Calculated properties

TmCrCl6 [C2]; r2SCAN+U+rVV10 shifted to the HSE06 gap; refractive index at 589 nm for light polarized nearly perpendicular to the ab plane: 1.86; refractive index at 589 nm in a direction 3° from the a axis: 1.90; refractive index n_b at 589 nm: 1.90
SrNb3O7N [Cm]; r2SCAN shifted to the HSE06 gap; refractive index at 589 nm in a direction 19° from the a axis: 2.25; refractive index n_b at 589 nm: 2.29; refractive index at 589 nm at 20° to the c axis: 2.34